Q: What does r2SCAN meta-GGA give for Hf4ZnGa11 (space group P4mm, #99)?
A: The permittivity at 633 nm (ε1) is 9.3 and the permittivity at 633 nm (ε2) is 37.

Task: estimate the r2SCAN meta-GGA result for ordered AgGa0.25Al1.75 (space group P-3m1, #164).
Answer: permittivity at 633 nm (ε1) -30 and permittivity at 633 nm (ε2) 25